Calculated properties

When MnNa$_4$Cl$_6$F (space group I$\bar{4}$m2) is calculated with r2SCAN+U+rVV10, the volume is 24.3 Å³ per atom. We ran r²SCAN on RuPuSb (space group P$\bar{6}$2m) and found that its magnetization is 0.84 T and its DOS spin polarization at E$_F$ is 64 %. We ran r2SCAN+U on manganese trifluoride (space group C2/c) and found that its Mn local moment is 3.30 Bohr magnetons. In the lab, MnF3 (C2/c) shows an ordered moment of 4 μB (monoclinic, for Mn, neutron diffraction). We ran r2SCAN+U on the MnNaF$_4$(010) surface (space group P2$_1$/c) (F-terminated, with F beneath) and found that its mean tensile surface stress (τ$_{11}$ + τ$_{22}$)/2 is 0.3 N/m. We ran r²SCAN on InScBa$_3$N$_4$ (space group C2/c) and found that its net magnetization is 0.00 μB per atom. When the F$_\text{O}$ defect in C$_9$H$_5$CrNO$_4$ (space group P2$_1$/c) (site 4e at 0.45 0.62 0.05, in equilibrium with the phases into which the crystal would decompose) is calculated with r2SCAN+rVV10 with HSE06 band edges (remark: further charges may be stable), the formation energy (charge 0, Fermi level at VBM) is 1.62 eV and the formation energy (charge -1, Fermi level at VBM) is 3.51 eV. We ran HSE06+SOC on electrons in Bi3(TeO6)(BO3) (space group P63) and found that its 300 K Seebeck coefficient when doped to 1e+18 carriers per cubic centimeter is -505 uV/K, its 300 K Seebeck coefficient when doped to 1e+19 carriers per cubic centimeter is -309 uV/K, its 300 K Seebeck coefficient when doped to 1e+20 carriers per cubic centimeter is -133 uV/K and its 300 K Seebeck coefficient when doped to 1e+21 carriers per cubic centimeter is -25 uV/K. When Al$_4$CuPdY$_2$ (space group Amm2) is calculated with r²SCAN, the stiffness coefficient c$_{44}$ is 58.5 GPa, the stiffness coefficient c$_{55}$ is 61.3 GPa and the stiffness coefficient c$_{66}$ is 102 GPa. We ran PET-OMAD-S (machine-learned potential) on YNiAl3 (space group Pnma) and found that its volume is 17.1 Å³ per atom. When Pt$_2$Rh$_2$W (space group C2/m) is calculated with r²SCAN, the unscreened Drude plasma frequency ħω_p is 4.63 eV, the minimum unscreened ħω_p over polarizations is 4.27 eV, the quasi-static Q$_{LSPR}$ (−ε$_1$/ε$_2$) at 633 nm is 0.05, the total solar absorptance of an opaque surface is 31 %, the daylight transmittance of a 10 nm film is 8 % and the bandwidth of hyperbolic dispersion is 0.00 eV. When dimanganese phosphide (space group I4/mcm) (+1.2% shear strain between [001] and [110]) is calculated with PBEsol+DMFT, the long-time d-shell moment in the paramagnet (maximum over sites) is 0.741 Bohr magnetons, the largest unscreened (instantaneous) d-shell local moment is 2.077 Bohr magnetons and the quasiparticle mass renormalization is 1.862. When PoSe$_2$ (space group P$\bar{3}$m1) (temperature: 300) is calculated with r2SCAN+rVV10, the κ$_{ph}$ ∥ c (300 K, BTE, r2SCAN) is 1.53 W/m-K. We ran r2SCAN+SOC on electrons as charge carriers in Y$_2$TeO$_6$ (space group P2$_1$2$_1$2$_1$) and found that its maximum S²σ/τ at 300 K is 3.0 ×10¹⁰ W/(m K² s), its maximum S²σ/τ at 600 K is 7.7 ×10¹⁰ W/(m K² s) and its maximum S²σ/τ at 900 K is 11 ×10¹⁰ W/(m K² s). When PtPd$_{12}$Sb$_3$ (space group P4/mmm) is calculated with r²SCAN, the plasma energy is 2.38 eV, the rms band velocity at the Fermi level is 3.56 ×10⁵ m/s, the interconnect figure of merit ρλ is 32.5 ×10⁻¹⁶ Ω m², the smallest principal plasma frequency is 2.04 eV, the maximum plasma frequency is 2.54 eV and the resistivity scaling figure of merit ρλ for the best axis is 28.5 ×10⁻¹⁶ Ω m². We ran r2SCANh on Pb4La4Ti7O24 (space group R3) and found that its net magnetization is 0.00 μB per atom. When LaYO$_4$ (space group Cm) is calculated with r²SCAN, the r2SCAN-calculated ε$_{inf}$ is 4.04.